formula & symmetry & method & remark & result \\
\hline
Mo15S19 & P63/m & r²SCAN & the magnetic order is undecided & magnetic moment per formula unit 0.88 μB \\
Ba2CuN2 & I4/mmm & r²SCAN & - & net moment 1.0 μB/formula unit \\